Calculated properties

Crystal	Space group	Method	Result
RbInBiH	R3m, No. 160	r2SCAN+rVV10 shifted to the HSE06 gap	theoretical offset of the absorption onset above the band gap 0.02 eV; optical absorption coefficient for vertical transitions at a wavelength of 589 nm 12 per μm; ideal solar cell efficiency for a 0.5 μm thick absorber with direct absorption only 13.0 %
CoTeBr	R3m, No. 160	r2SCAN+rVV10 shifted to the HSE06 gap	theoretical offset of the absorption onset above the band gap 1.02 eV; direct-transition absorption onset at α = 10 × 10⁴ cm⁻¹ 2.67 eV; optical absorption coefficient for vertical transitions at a wavelength of 589 nm 0.00 per μm; ideal solar cell efficiency for a 0.5 μm thick absorber with direct absorption only 6.1 %
Y2CSe	P63/mmc, No. 194	r2SCAN shifted to the HSE06 gap	theoretical offset of the absorption onset above the band gap 0.50 eV; direct-transition absorption onset at α = 10 × 10⁴ cm⁻¹ 1.32 eV; optical absorption coefficient for vertical transitions at a wavelength of 589 nm 19 per μm; ideal solar cell efficiency for a 0.5 μm thick absorber with direct absorption only 10.7 %
Ba2CeAlS5	Cmc21, No. 36	r2SCAN+rVV10 shifted to the HSE06 gap	theoretical offset of the absorption onset above the band gap 0.38 eV; direct-transition absorption onset at α = 10 × 10⁴ cm⁻¹ 5.37 eV; optical absorption coefficient for vertical transitions at a wavelength of 589 nm 0.00 per μm; ideal solar cell efficiency for a 0.5 μm thick absorber with direct absorption only 4.1 %
K2LaNb6Cl18	R-3, No. 148	r2SCAN shifted to the HSE06 gap	theoretical offset of the absorption onset above the band gap 0.05 eV; direct-transition absorption onset at α = 10 × 10⁴ cm⁻¹ 1.81 eV; ideal solar cell efficiency for a 0.5 μm thick absorber with direct absorption only 14.8 %
Ba3Sr3Sb2N2	P63/mmc	r2SCAN+rVV10 shifted to the HSE06 gap	theoretical offset of the absorption onset above the band gap 0.17 eV; direct-transition absorption onset at α = 10 × 10⁴ cm⁻¹ 2.15 eV; optical absorption coefficient for vertical transitions at a wavelength of 589 nm 9.1 per μm; ideal solar cell efficiency for a 0.5 μm thick absorber with direct absorption only 29.1 %
InGeTe3	R-3, No. 148	r2SCAN+rVV10 shifted to the HSE06 gap	theoretical offset of the absorption onset above the band gap 0.32 eV; direct-transition absorption onset at α = 10 × 10⁴ cm⁻¹ 1.76 eV; optical absorption coefficient for vertical transitions at a wavelength of 589 nm 18 per μm; ideal solar cell efficiency for a 0.5 μm thick absorber with direct absorption only 24.3 %
Ba2CdPuO6	P21/c, No. 14	r2SCAN shifted to the HSE06 gap	theoretical offset of the absorption onset above the band gap 0.08 eV; direct-transition absorption onset at α = 10 × 10⁴ cm⁻¹ 4.21 eV; optical absorption coefficient for vertical transitions at a wavelength of 589 nm 0.00 per μm; ideal solar cell efficiency for a 0.5 μm thick absorber with direct absorption only 2.5 %
SrCaZnAs2	Cmc21	r2SCAN+rVV10 shifted to the HSE06 gap	theoretical offset of the absorption onset above the band gap 0.20 eV; direct-transition absorption onset at α = 10 × 10⁴ cm⁻¹ 2.55 eV; optical absorption coefficient for vertical transitions at a wavelength of 589 nm 3.6 per μm; ideal solar cell efficiency for a 0.5 μm thick absorber with direct absorption only 26.0 %
UOBr3 (uranium oxytribromide)	C2/m, No. 12	r2SCAN+rVV10 shifted to the HSE06 gap	theoretical offset of the absorption onset above the band gap 0.37 eV; direct-transition absorption onset at α = 10 × 10⁴ cm⁻¹ 3.60 eV; optical absorption coefficient for vertical transitions at a wavelength of 589 nm 0.00 per μm; ideal solar cell efficiency for a 0.5 μm thick absorber with direct absorption only 5.0 %
LiCaP	Pnma, No. 62	r2SCAN shifted to the HSE06 gap	theoretical offset of the absorption onset above the band gap 0.51 eV; direct-transition absorption onset at α = 10 × 10⁴ cm⁻¹ 3.01 eV; optical absorption coefficient for vertical transitions at a wavelength of 589 nm 0.020 per μm; ideal solar cell efficiency for a 0.5 μm thick absorber with direct absorption only 11.4 %
ordered Hg0.5Cd0.5Te	Cm, No. 8	r2SCAN+rVV10 shifted to the HSE06 gap	theoretical offset of the absorption onset above the band gap 0.06 eV; direct-transition absorption onset at α = 10 × 10⁴ cm⁻¹ 2.29 eV; optical absorption coefficient for vertical transitions at a wavelength of 589 nm 8.6 per μm; ideal solar cell efficiency for a 0.5 μm thick absorber with direct absorption only 22.6 %
CsLaTe2	R-3m, No. 166	r2SCAN shifted to the HSE06 gap with spin–orbit coupling	theoretical offset of the absorption onset above the band gap 0.54 eV; direct-transition absorption onset at α = 10 × 10⁴ cm⁻¹ 2.76 eV; optical absorption coefficient for vertical transitions at a wavelength of 589 nm 0.00 per μm; ideal solar cell efficiency for a 0.5 μm thick absorber with direct absorption only 9.3 %
GeAsSe	C2/m, No. 12	r2SCAN+rVV10 shifted to the HSE06 gap	theoretical offset of the absorption onset above the band gap 0.15 eV; optical absorption coefficient for vertical transitions at a wavelength of 589 nm 5.9 per μm; ideal solar cell efficiency for a 0.5 μm thick absorber with direct absorption only 27.1 %
CaLaAgFeO6	Pc, No. 7	r2SCAN+U shifted to the HSE06 gap	theoretical offset of the absorption onset above the band gap 0.07 eV; direct-transition absorption onset at α = 10 × 10⁴ cm⁻¹ 2.01 eV; optical absorption coefficient for vertical transitions at a wavelength of 589 nm 17 per μm; ideal solar cell efficiency for a 0.5 μm thick absorber with direct absorption only 28.1 %
AgMgCl4	P21/c, No. 14	r2SCAN+rVV10 shifted to the HSE06 gap	theoretical offset of the absorption onset above the band gap 0.07 eV; direct-transition absorption onset at α = 10 × 10⁴ cm⁻¹ 1.56 eV; optical absorption coefficient for vertical transitions at a wavelength of 589 nm 19 per μm; ideal solar cell efficiency for a 0.5 μm thick absorber with direct absorption only 29.2 %